First-principles data

K2AgP4O12 (space group Cc); r2SCAN meta-GGA; V_zz at the Ag nucleus -12.6 ×10²¹ V/m²; η of the EFG at Ag 0.12
PPtTe2Y4 (space group No. 10); r²SCAN+rVV10; V_zz at the P nucleus 0.48 ×10²¹ V/m²; η of the EFG at P 0.60
F8LaPd2 (space group No. 12); r2SCAN meta-GGA; V_zz at the La nucleus 8.15 ×10²¹ V/m²; η of the EFG at La 0.88; absolute value of the nuclear quadrupole coupling constant of lanthanum 40.6 MHz; highest nuclear quadrupole resonance frequency of lanthanum 7.97 MHz
P2Rb2Sn (space group No. 72); r²SCAN+rVV10; V_zz at the Rb nucleus 4.77 ×10²¹ V/m²; η of the EFG at Rb 0.86; absolute value of the nuclear quadrupole coupling constant of rubidium 15.4 MHz; highest nuclear quadrupole resonance frequency of rubidium 8.61 MHz; V_zz at the Sn nucleus -1.78 ×10²¹ V/m²; η of the EFG at Sn 0.05
CuRhS2 (space group No. 11); r2SCAN meta-GGA; V_zz at the Cu nucleus -9.64 ×10²¹ V/m²; η of the EFG at Cu 0.11; absolute value of the nuclear quadrupole coupling constant of copper 51.3 MHz; highest nuclear quadrupole resonance frequency of copper 25.7 MHz; V_zz at the Rh nucleus 4.85 ×10²¹ V/m²; η of the EFG at Rh 0.06
Au2MnZn5 (space group No. 139); r2SCAN meta-GGA; V_zz at the Mn nucleus 0.84 ×10²¹ V/m²; η of the EFG at Mn 0.00; absolute value of the nuclear quadrupole coupling constant of manganese 6.72 MHz; highest nuclear quadrupole resonance frequency of manganese 2.02 MHz
MgRhSr (space group No. 189); r2SCAN meta-GGA; V_zz at the Sr nucleus -2.94 ×10²¹ V/m²; η of the EFG at Sr 0.07; absolute value of the nuclear quadrupole coupling constant of strontium 21.7 MHz; highest nuclear quadrupole resonance frequency of strontium 3.62 MHz; V_zz at the Mg nucleus -0.74 ×10²¹ V/m²; η of the EFG at Mg 0.09
AlAu3Ba2Zn4 (space group No. 115); r2SCAN meta-GGA; V_zz at the Ba nucleus 0.80 ×10²¹ V/m²; η of the EFG at Ba 0.36; absolute value of the nuclear quadrupole coupling constant of barium 4.54 MHz; highest nuclear quadrupole resonance frequency of barium 2.32 MHz; V_zz at the Al nucleus -1.93 ×10²¹ V/m²; η of the EFG at Al 0.00
TiTaVIr (space group Pmmm); r2SCAN meta-GGA; V_zz at the V nucleus -3.71 ×10²¹ V/m²; η of the EFG at V 0.59; absolute value of the nuclear quadrupole coupling constant of vanadium 4.67 MHz; highest nuclear quadrupole resonance frequency of vanadium 0.964 MHz
BaIrN (space group P42/mmc); r2SCAN meta-GGA; V_zz at the Ba nucleus -16.3 ×10²¹ V/m²; η of the EFG at Ba 0.00; absolute value of the nuclear quadrupole coupling constant of barium 92.8 MHz; highest nuclear quadrupole resonance frequency of barium 46.4 MHz; V_zz at the N nucleus -4.60 ×10²¹ V/m²; η of the EFG at N 0.05
BaSr2GeI8 (space group P2/m); r²SCAN+rVV10; V_zz at the Ba nucleus 4.88 ×10²¹ V/m²; η of the EFG at Ba 0.56; absolute value of the nuclear quadrupole coupling constant of barium 27.9 MHz; highest nuclear quadrupole resonance frequency of barium 14.6 MHz; V_zz at the Sr nucleus 0.90 ×10²¹ V/m²; η of the EFG at Sr 0.79
Y2ScGe2 (space group P4/mbm); r2SCAN meta-GGA; V_zz at the Y nucleus 2.25 ×10²¹ V/m²; η of the EFG at Y 0.07; V_zz at the Sc nucleus 2.13 ×10²¹ V/m²; η of the EFG at Sc 0.00; absolute value of the nuclear quadrupole coupling constant of scandium 11.3 MHz; highest nuclear quadrupole resonance frequency of scandium 2.43 MHz